Simulation summary

derived from VASP (r2SCAN) and from the RPA on formation and cohesion (on r2SCAN's orbitals) run on Ta₅Sn (No. 65) finished: excess of the RPA's formation energy over the functional's = -0.026 eV per atom